Calculations on CsNS2O4F2 (P21/c) with r²SCAN yield a hole band mass in a direction inclined at 4° to [001] of 24 m_0 and a hole effective mass along b of 30 m_0.